Compound, Space group, Method, Result
Heusler LiPd2Ge, Fm-3m, GGA-PBEsol, cell volume V 215.0 Å³; number of atoms in the cell 16
Rh4CoRuMoTa, No. 38, r²SCAN, cell volume V 220.8 Å³; number of formula units Z 2
Ga4ZnAs4S, No. 160, LDA, cell volume V (hexagonal axes) 647.2 Å³; number of atoms in the cell 30
KTaO3, Amm2, r²SCAN, cell volume V 127.1 Å³; number of atoms in the cell 10